Calculated properties

WSTe/PtSTe van der Waals heterostructure / HSE06 with r2SCAN's spin-orbit shift / theoretical Eg(bottom layer) 1.23 eV / theoretical Eg(top layer) 1.65 eV
PtSTe/SnSe2 van der Waals heterostructure / HSE06 with r2SCAN's spin-orbit shift (remark: unreliable, as it has next to no gap) / theoretical Eg(bottom layer) 1.45 eV / theoretical Eg(top layer) 1.23 eV
LaOBr on PtO2 / HSE06 with r2SCAN's spin-orbit shift / theoretical Eg(bottom layer) 3.43 eV / theoretical Eg(top layer) 5.54 eV
SnSe2/In2Se3-tet van der Waals heterostructure / HSE06 with r2SCAN's spin-orbit shift (remark: unreliable, as it has next to no gap) / theoretical Eg(bottom layer) 1.50 eV / theoretical Eg(top layer) 1.45 eV